DFT results

* BiInTeS2 [P21/m], Bi-site vacancy: r2SCAN+rVV10 with HSE06 band edges (remark: further charges may be stable) transition level above valence band (+3/+1) 0.47 eV, transition level below conduction band (+3/+1) 1.14 eV, transition level above valence band (+1/-1) 0.69 eV, transition level below conduction band (+1/-1) 0.92 eV, transition level above valence band (-1/-3) 0.84 eV, transition level below conduction band (-1/-3) 0.77 eV
* LaAgOS (lanthanum silver oxysulfide) [P4/nmm], S-on-O antisite defect: HSE (remark: further charges may be stable; The perfect crystal gains by a distortion that a defect or a carrier set off in another calculation, so it is probably unstable at 0 K, and these numbers are for the undistorted form) transition level above valence band (+2/0) 0.40 eV, transition level below conduction band (+2/0) 1.98 eV
* cubic indium germanate, O-site vacancy, site (0.42, 0.12, 0.12), multiplicity 48, Wyckoff letter f: r2SCAN with HSE06 band edges (remark: further charges may be stable) transition level above valence band (+2/+1) 3.06 eV, transition level below conduction band (+2/+1) 0.03 eV, transition level above valence band (+1/0) 3.08 eV, transition level below conduction band (+1/0) 0.01 eV
* Ba2GaGeN [P21/m], interstitial H atom: HSE transition level above valence band (+1/0) 0.38 eV, transition level below conduction band (+1/0) 0.00 eV
* SrCa5O6 [C2/m], Cl incorporated on the O sublattice, on the 8j site with fractional coordinates 0.24, 0.33, 0.75: r2SCAN with HSE06 band edges (remark: further charges may be stable) transition level above valence band (+1/0) 5.16 eV, transition level below conduction band (+1/0) 0.03 eV
* stibnite-type BiSbSe3, Sb-on-Bi antisite defect: HSE (remark: further charges may be stable) transition level above valence band (+2/0) 0.35 eV, transition level below conduction band (+2/0) 0.99 eV
* amorphous Y2O3, F on O's site, mean over sites: r²SCAN (remark: the same calculation in HSE06 failed its lab check; a learned potential made the glass) transition level above valence band (+1/0) 3.76 eV, transition level above valence band (0/-1) 3.92 eV, transition level above valence band (+1/-1) 3.84 eV
* BiCuS2 [Pnma], Bi-on-Cu antisite defect: r2SCAN+rVV10 with HSE06 band edges (remark: further charges may be stable) transition level above valence band (+2/+1) 0.92 eV, transition level below conduction band (+2/+1) 0.37 eV, transition level above valence band (+1/0) 1.00 eV, transition level below conduction band (+1/0) 0.29 eV
* amorphous GeO2, P on Ge's site, mean over sites: HSE (remark: this method failed its lab check; a learned potential made the glass; the carrier often lies away from the defect) transition level above valence band (+1/0) 4.67 eV, transition level below conduction band (+1/0) 0.55 eV, transition level above valence band (0/-1) 4.19 eV, transition level below conduction band (0/-1) 1.04 eV, transition level above valence band (+1/-1) 4.43 eV, transition level below conduction band (+1/-1) 0.79 eV
* MgCdTeSe [R3m], In incorporated on the Cd sublattice: DD-RSH-CAM transition level above valence band (+1/-1) 2.11 eV, transition level below conduction band (+1/-1) 0.24 eV
* Tm3B5O12 [Pmna], Tm self-interstitial: r2SCAN with HSE06 band edges (remark: 4f levels left out) transition level above valence band (0/-1) 6.50 eV, transition level below conduction band (0/-1) 0.67 eV
* AlN (aluminum nitride), B-Be pair (B(Al)–Be(Al)): HSE transition level above valence band (0/-1) 1.51 eV, transition level below conduction band (0/-1) 4.09 eV